DFT-HSE06 gives Sr3Sc2O5Cl2 [I4mm] a total magnetic moment per formula unit of 0.00 μB.
DFT-r2SCAN gives MnFe2Co4Pt2 [P3m1] (remark: another spin order may be lower) a total magnetic moment per formula unit of 17.01 μB.